Simulation summary

When Sr7LaBi6Br2 in Fm-3m, No. 225 is calculated with r2SCAN+rVV10, the net magnetic moment μ is 0.0 μB per atom.

We ran r2SCAN with HSE06 band edges on C replacing O (CO) in Hf2ON2 in P1, No. 1 (on the 1a site, fractional coordinates 0.24, 0.78, 0.74) (remark: further charges may be stable) and found that its (-/0) acceptor level above the valence band is 0.62 eV, its (-/0) acceptor level below the conduction band is 2.53 eV, its (2-/-) double acceptor level above the valence band is 1.23 eV and its (2-/-) double acceptor level below the conduction band is 1.93 eV.

We ran r²SCAN on RhAs2 in P2_1/c, No. 14 and found that its softest optical mode frequency at q = 0 (negative if unstable) is 103.3 cm-1, its mean phonon thermal conductivity κ_ph at a temperature of 300 K is 28.27 W m⁻¹ K⁻¹ and its direction-averaged lattice contribution to the thermal conductivity at room temperature with every element isotopically pure is 28.27 W m⁻¹ K⁻¹.

When Ge on Sb's site in Ti2Ni2GaSb in I-42d (in the growth that favours it most) is calculated with r2SCAN with HSE06 band edges, the defect formation energy with E_F halfway between the VBM and CBM is 0.43 eV.